Simulation summary

Within EAM (force field), the Al2 Pd1 Ti3(100) surface (space group Cmmm, #65) (3.8 Å film) is found to have a surface energy of 1.28 J/m². C5 Cr1 Ti4 (space group I4/m, #87) was studied in DFT (r2SCAN), where its bulk modulus B equals 257 GPa. Within r2SCAN with spin–orbit coupling, p-type carriers in B1 Ca1 Ga1 O4 (space group Ccc2, #37) (remark: The holes are so heavy that they may hop rather than move in bands, which the calculation assumes) is found to have a maximum S²σ/τ at 300 K of 7.9 ×10¹⁰ W/(m K² s), a maximum S²σ/τ at 600 K of 11 ×10¹⁰ W/(m K² s) and a maximum S²σ/τ at 900 K of 11 ×10¹⁰ W/(m K² s). O1 Rb1 Se2 Ti2 (space group P4/mmm, #123) was studied in DFT (r2SCAN), where its first-neighbor distance r(Ti–O) equals 2.04 Å, its first-neighbor distance r(Ti–Se) equals 2.69 Å and its first-neighbor distance r(Rb–Se) equals 3.56 Å. Ag1 Au1 Hf1 (space group I4mm, #107) was studied in DFT (r2SCAN), where its average on-site plus induced spin moment μs per Hf equals 0.31 μB. Hf2Mo (space group P4/mmm) (on the lattice of Ta2Mo) was studied in DFT (r2SCAN), where its average nearest-neighbour interatomic distance equals 2.759 Å and its mean first-shell distance at the Hf site equals 2.998 Å. F4 Gd3 S2 (space group I4/mmm, #139) (-1.5% uniaxial strain along [001]) was studied in hybrid DFT (HSE06), where its density of states within about 0.2 eV of the Fermi energy equals 0.172 states/eV per atom, its spin polarization near the Fermi level equals 56.84 %, its highest spin moment of any atom equals 7.027 μB, its E_strained − E_unstrained equals 1.341 meV per atom and its stress along the uniaxial loading direction (positive for tension) equals -1.801 GPa. A pair made of a missing O atom and interstitial H in cubic scandium(III) oxide was studied in PBE0 (remark: the atom fills the vacancy), where its pair binding energy (positive if bound) for v_O (q = +2) + H_i (q = -1) -> (v_O-H_i) (q = +1) equals 2.87 eV and its pair binding energy (positive if bound) for v_O (q = +1) + H_i (q = -1) -> (v_O-H_i) (q = 0) equals 1.17 eV. Within DFT (r2SCAN), Al3 Co1 Sc2 (space group P63/mmc, #194) is found to have an optical dielectric constant (real part, 633 nm) of -0.57 and an imaginary dielectric function ε2(633 nm) of 26. Mn1 Pt8 (space group Immm, #71) was studied in DFT (r2SCAN), where its Mn 3d projected DOS at the Fermi level (states/eV per Mn atom) equals 0.17 and its Pt 5d projected DOS at the Fermi level (states/eV per Pt atom) equals 1.15. Ir2 V1 Zn1 (space group P4/mmm, #123) (-2% biaxial strain in the (001) plane) was studied in OFR2, where its cell volume per atom equals 13.4 Å³ per atom. Within PET-OMAD-S (machine-learned potential), Ru2 Si2 Sr1 (space group I4/mmm, #139) is found to have a shear modulus (VRH average) of 64.75 GPa, a Young's modulus (Voigt–Reuss–Hill average) of 157.9 GPa, an elastic tensor component C11 of 212.9 GPa, an elastic tensor component C12 of 73.47 GPa, an elastic tensor component C13 of 55.47 GPa and an elastic tensor component C33 of 106.5 GPa.